Simulation summary

half-Heusler RhHfSb [F-43m] by r²SCAN => calculated minimum direct band gap 1.93 eV
L12 scandium trialuminide [Pm-3m] by r²SCAN => resistivity ρ at 300 K 6 uOhm cm
NbMnI6 [P312], double counting: following, kelvin: 600 by PBEsol+DMFT at 600 K, paramagnetic => DMFT band gap in the paramagnetic phase 0.0 eV, largest PM-state long-lived site magnetic moment along one axis calculated with DMFT 4.8 μ_B, largest DMFT instantaneous on-site magnetic moment (z component) 4.82 μ_B
Sr3SnN [Pm-3m] by r2SCAN+rVV10 => average volume per atom 28 Å^3/atom
CuBiSe2 [P6_3mc], (10-10) slab by r2SCAN+rVV10 => surface ionization energy 4.8 eV
Ti2B [Cmcm] by r²SCAN => average volume per atom 13 Å^3/atom
Cs2PdCl4 [Cmce] by r2SCAN+rVV10 => formation energy -1.7 eV per atom
NiCoTiSi6 [P3m1], shear strain of +4.5% between the [0001] and [11-20] directions by PET-OMat-S (machine-learned potential) => elastic strain energy 7.793 meV/atom, shearing stress 3.930 GPa
Li5CuO4 [P-1] by r²SCAN => calculated density 3.11 g/cm³, energy relative to competing phases 24 meV/atom, crystal binding energy relative to isolated atoms 4.02 eV per atom
BaLi2Cl4 [I-42m], compare: mixture by LDA against the same mixture => LDA energy relative to the mixture of competing phases 161 meV/atom
BaThPt2 [Pmmn] by r2SCAN+rVV10 => calculated band gap 0.0 eV
Ti2USrO6 [C2] by r²SCAN => calculated density 7.19 g/cm³, energy relative to competing phases 43 meV/atom, crystal binding energy relative to isolated atoms 6.71 eV per atom, DOS at EF 0.25 per eV per atom